Simulation summary

formula & space group & theory & remark & result \\
\hline
AlGa3N4 & Pmm2 & MS-B86bl & doubtful: the cell isn't fully relaxed & cell volume V 90.23 Å³; number of formula units Z 1 \\
Zn2GaAl3O8 & Cm & PBE & - & unit cell volume 287.8 Å³; number of atoms in the cell 28; volume per atom 10.28 Å³ \\
Fr3Cs2AgSbP & R3m & PBEsol & - & unit cell volume (hexagonal axes) 992.7 Å³; number of formula units Z 3; volume per atom 41.36 Å³ \\
Sr4Zn intermetallic & I4/mmm, #139 & r2SCAN & - & cell volume V (10 atoms) 446.6 Å³; volume per atom 44.66 Å³ \\
Ti2VO4 (titanium vanadium oxide) & C2221, #20 & r2SCAN+U & - & unit cell volume 630.0 Å³; number of formula units Z 8 \\
BAlP2 & P-4m2, #115 & PBEsol & - & unit cell volume (Z = 1) 62.94 Å³ \\
RbAgC2 (rubidium silver carbide) & P4/mmm, #123 & r2SCAN & - & conventional cell volume 107.0 Å³; number of atoms in the cell 4 \\
Ca2Rh2As (calcium rhodium arsenide) & Fdd2, #43 & r2SCAN & - & conventional cell volume 830.4 Å³; number of formula units Z 8; volume per atom 20.76 Å³ \\